{"formula": "GaNbO4", "sg": "I41md", "xc": "DFT (PBEsol)", "remark": "without LO-TO splitting", "ω_max(Γ) [1/cm]": 825}
{"formula": "Mg2NiPdAs2", "sg": "Ibam", "xc": "r2SCAN meta-GGA", "ħω_p (intraband, unscreened) [eV]": 3.16, "smallest eigenvalue of the unscreened plasma frequency tensor [eV]": 2.58, "lowest plasmon energy ħω_pl [eV]": 1.70, "transparency bandwidth above the plasmon resonance [eV]": 0.00, "solar absorptivity of the opaque material [%]": 53, "VLT (10 nm film) [%]": 52}
{"formula": "GaSe2", "sg": "P1", "case": "As at the Se position, 1a site (0.5, 0.89, 0.24), most favorable growth conditions for the defect", "xc": "r²SCAN+rVV10 with HSE06 band edges", "energy of formation for net charge 0 with the electron chemical potential at the VBM [eV]": 1.45, "energy of formation for net charge -1 with the electron chemical potential at the VBM [eV]": 1.60}
{"formula": "monoclinic Cu2GeS3", "sg": "Cc", "case": "Cl at an interstitial site", "xc": "r²SCAN, against HSE06's band edges", "donor level below the CBM [eV]": 0.79, "acceptor ionization energy ΔE_A from the valence band edge [eV]": 0.40, "trap depth of the deepest defect level, relative to the nearest band edge [eV]": 0.40}
{"formula": "Bi2MgS4", "sg": "C2/m", "case": "absolute temperature 300 K", "xc": "r2SCAN meta-GGA", "median group velocity of heat-carrying phonons along the direction of lowest thermal conductivity [km s⁻¹]": 0.83, "median τ of heat-carrying phonons along the direction of lowest κ [ps]": 15}
{"formula": "Mg2P2Se6", "sg": "C2/m", "case": "absolute temperature 600 K", "xc": "r²SCAN+rVV10", "phonon frequency at which cumulative κ_lat reaches 50% of the total [1/cm]": 41, "phonon frequency at which cumulative κ_lat reaches 90% of the total [1/cm]": 79}
{"formula": "Cu2MgHfO4", "sg": "P2/m", "case": "temperature: 300", "xc": "Boltzmann equation in r²SCAN", "directionally averaged lattice thermal conductivity κ_L at 300 K from the r2SCAN phonon BTE [W/(m K)]": 6.30, "lattice contribution to the thermal conductivity along the least conducting axis at 300 K, calculated by solving the BTE with the r²SCAN functional [W/(m K)]": 4.05, "ratio of largest to smallest principal lattice thermal conductivity at 300 K from the phonon Boltzmann equation at the r²SCAN level": 2.08, "⟨Γ/ω⟩ (phonon BTE, r2SCAN, 300 K) [%]": 2.88, "Wigner coherence term as a fraction of the total lattice thermal conductivity at 300 K (r2SCAN, Boltzmann transport) [%]": 4.20}
{"formula": "Sr3CaGe2", "sg": "Ibam", "xc": "r2SCAN meta-GGA", "Ge 4s PDOS per atom integrated over occupied states": 1.7, "centre of gravity of the occupied Ge 4s states with respect to the top of the valence band [eV]": -7.22, "Ge 4p PDOS per atom integrated over occupied states": 4.4, "centre of gravity of the occupied Ge 4p states with respect to the top of the valence band [eV]": -0.91}